Simulation summary

compound	space group	case	functional	result
ReOs	Pmma	no spin	r2SCAN	density 21.82 g/cc; E_coh per atom 7.93 eV atom⁻¹; Fermi-level density of states 0.65 per eV per atom
TaO2F	P3121	-	r2SCAN	density 6.44 g/cc; energy above the lowest-energy combination of other phases -41 meV per atom; E_coh per atom 6.91 eV atom⁻¹